First-principles data

Crystal & Space group & Functional & Result \\
\hline
delafossite copper gallium oxide & - & SCAN & unit cell volume (hexagonal axes, 12 atoms) 131.0 Å³ \\
NaMgGa2Ge2 & P3m1 & PET-OMat-S (machine-learned potential) & cell volume V 120.8 Å³; number of formula units Z 1; volume per atom 20.14 Å³ \\
Tl₂HfI₆ & No. 225 & GGA-PBE & cell volume (Z = 4) 1550 Å³; volume per atom 43.06 Å³ \\
FeCo2Ni & Pmmm & PET-OMat-S (machine-learned potential) & unit cell volume 44.19 Å³; number of formula units Z 1 \\
Pd₆In₂B & No. 123 & r²SCAN & unit cell volume 137.6 Å³; number of atoms in the cell 9; volume per atom 15.29 Å³ \\
HfTa4C5 & Immm & r²SCAN & cell volume V (Z = 2) 227.3 Å³ \\
ZnMoO₄ (zinc molybdate) & No. 13 & GGA-PBEsol & unit-cell volume (12 atoms) 130.1 Å³; volume per atom 10.84 Å³ \\
NaTaWN₄ & No. 62 & r²SCAN+rVV10 & unit-cell volume (Z = 4) 355.6 Å³; volume per atom 12.70 Å³ \\
Rb3Na2I5 & Immm & HSE & cell volume (20 atoms) 851.3 Å³ \\
PdCu₂Al & No. 123 & DFT-LDA & volume of the unit cell (Z = 1) 49.46 Å³ \\
Nb₆W & No. 12 & GGA-PBEsol & cell volume V 240.0 Å³; number of formula units Z 2 \\
Hf₈NiAg₃ & No. 123 & r²SCAN & cell volume V 235.9 Å³; number of formula units Z 1 \\
SiCl4 & I-43m & PBEsol+D3(BJ) & volume of the unit cell 309.6 Å³; number of formula units Z 2 \\
Cu₂I₄BrCl & No. 6 & PBEsol+D3 & unit cell volume 229.1 Å³; number of atoms in the cell 8 \\
ZrIrCoZn & No. 216 & r²SCAN & unit cell volume (Z = 4) 235.2 Å³; volume per atom 14.70 Å³ \\
Ag₃TcCl₇ & No. 8 & r²SCAN+rVV10 & unit cell volume (22 atoms) 507.3 Å³ \\
PdSe₂ (palladium diselenide) & No. 205 & GGA-PBEsol & unit cell volume 232.9 Å³; number of formula units Z 4 \\
SrCuBeGaSe₄ & No. 144 & r²SCAN & volume of the conventional unit cell (24 atoms) 552.0 Å³; volume per atom 23.00 Å³ \\
Ti₄Nb₃WCu₄ & No. 107 & PET-OMat-S (machine-learned potential) & unit cell volume (24 atoms) 371.8 Å³; volume per atom 15.49 Å³ \\
filled beta-manganese Mo₃Co₂N & - & r²SCAN & unit cell volume (24 atoms) 292.3 Å³ \\
CaLaPd₅Ga₂ & No. 123 & r²SCAN & volume of the conventional unit cell (Z = 1) 168.2 Å³; volume per atom 18.69 Å³ \\
NaTl2CrCl6 & P-3m1 & PET-OMat-S (machine-learned potential) & unit-cell volume (Z = 1) 303.3 Å³ \\
Ti₂Ta₂Zn & No. 69 & MACE-MPA-0 (machine-learned potential) & cell volume 342.9 Å³; number of atoms in the cell 20; volume per atom 17.14 Å³ \\
NiAgRh₅ & No. 160 & r²SCAN & cell volume (hexagonal axes) 290.1 Å³; number of formula units Z 3 \\
LuBiO₃ & No. 148 & r²SCAN & cell volume V (hexagonal axes, 30 atoms) 508.8 Å³; volume per atom 16.96 Å³ \\
BaSrAsSbO6 & Cm & GGA-PBEsol & cell volume V 273.2 Å³; number of formula units Z 2 \\
LaReIn₅ & No. 123 & r²SCAN & cell volume V (7 atoms) 173.4 Å³ \\
cubic gallium nitride & - & PET-MAD-S 1.6 (machine-learned potential) & unit cell volume 90.97 Å³; number of formula units Z 4; volume per atom 11.37 Å³ \\
ordered InTe₀.₅Se₀.₅ & No. 187 & DFT-LDA & unit cell volume (16 atoms) 500.9 Å³; volume per atom 31.31 Å³ \\
Ag₂SnAs₂ & No. 164 & r²SCAN & unit cell volume (5 atoms) 107.7 Å³; volume per atom 21.54 Å³ \\
Lu₆In₂S₁₁O & No. 1 & r²SCAN & cell volume V 457.7 Å³; number of formula units Z 1 \\
KTlBa₂Br₆ & No. 146 & r²SCAN & unit cell volume (hexagonal axes) 1285 Å³; number of formula units Z 3 \\